{"formula": "triclinic AuF12Sb2Xe2", "sg": "P-1", "xc": "r2SCAN+rVV10", "gap slope with pressure [meV/GPa]": -16.9, "theoretical gap slope with log volume [eV]": 0.28, "theoretical least direct gap slope with log volume [eV]": 0.17, "log moment slope with log volume": 0.10, "hydrostatic bulk modulus [GPa]": 16.3}